First-principles data

Task: estimate the r²SCAN+rVV10 result for BaZnBi2 in P4/nmm, No. 129.
Answer: average volume of barium atoms by Bader partitioning 28.7 Å³, average volume of zinc atoms by Bader partitioning 18.4 Å³ and average volume of bismuth atoms by Bader partitioning 39.7 Å³

Task: estimate the r²SCAN result for monoclinic RbTaO3 in C2/m.
Answer: average volume of rubidium atoms by Bader partitioning 26.4 Å³, average volume of tantalum atoms by Bader partitioning 9.3 Å³ and average volume of oxygen atoms by Bader partitioning 15.6 Å³

Q: What does r²SCAN+rVV10 give for C2H4K2N2O5 in P21/c?
A: The bulk-to-shear modulus ratio is 2.74, the speed of sound (longitudinal) is 4.24 km s⁻¹, the vt is 2.10 km s⁻¹, the Debye-averaged speed of sound is 2.36 km s⁻¹, the Debye characteristic temperature is 312 K and the κph,min is 0.93 W m-1 K-1.

Task: estimate the r²SCAN result for Ca3Al2(SO4)(OH)2F8·2H2O in C2/c, No. 15.
Answer: Vzz at the Al nucleus 1.05 ×10²¹ V/m², EFG asymmetry parameter η at the Al site 0.90, absolute value of the nuclear quadrupole coupling constant of aluminum 3.71 MHz, highest Al NQR frequency 0.998 MHz, Vzz at the S nucleus -0.96 ×10²¹ V/m² and EFG asymmetry parameter η at the S site 0.70

Q: What does r²SCAN give for CeOsP2 in R-3m, No. 166?
A: The ΔHf is -1.04 eV atom⁻¹.

Q: What does r²SCAN give for Sr3BiAlO6 in P21/c, No. 14?
A: The rms atomic displacement of strontium per Cartesian direction at 298 K is 0.077 angstrom, the rms atomic displacement of bismuth per Cartesian direction at 298 K is 0.081 angstrom, the rms atomic displacement of aluminum per Cartesian direction at 298 K is 0.065 angstrom and the rms atomic displacement of oxygen per Cartesian direction at 298 K is 0.089 angstrom.

Q: What does r²SCAN+rVV10 give for C7H8KNO3 in P21/c, No. 14?
A: The occupation n_3p per K atom is 6.0, the VBM-referenced center of mass of the occupied K 3p partial DOS is -11.68 eV, the occupation n_2p per C atom is 2.7, the VBM-referenced center of mass of the occupied C 2p partial DOS is -4.92 eV, the occupation n_2p per O atom is 4.9 and the VBM-referenced center of mass of the occupied O 2p partial DOS is -3.29 eV.

Task: estimate the r²SCAN+rVV10 with HSE06 band edges result for a H_i center in BiI3 (bismuth(III) iodide) in P-31m, No. 162.
Answer: (+1/−1) transition level above the valence band 1.92 eV and (+1/−1) transition level below the conduction band 0.96 eV

Task: estimate the r²SCAN result for SrIr2CuGa4 in R-3m, No. 166.
Answer: volume-normalized absorption cross section of a small nanosphere in water (400–700 nm) 23 μm²/μm³ and volume-normalized absorption cross section of a small nanosphere in water (700–1350 nm) 4.9 μm²/μm³

Task: estimate the r²SCAN+rVV10 result for C16H14FeN6S4 in P-1, No. 2.
Answer: elastic constant C24 -6.6 GPa, elastic constant C25 5.9 GPa, elastic constant C26 -2.2 GPa, elastic constant C34 -3.1 GPa, elastic constant C35 -0.1 GPa and elastic constant C36 -5.2 GPa

Q: What does r²SCAN give for U2Co2Al in P4/mbm, No. 127?
A: The Fermi-level density of states is 0.82 per eV per atom.

Q: What does r²SCAN give for Ca3LaRh in C2/m, No. 12?
A: The volume-normalized absorption cross section of a small nanosphere in water (400–700 nm) is 36 μm²/μm³ and the volume-normalized absorption cross section of a small nanosphere in water (700–1350 nm) is 7.6 μm²/μm³.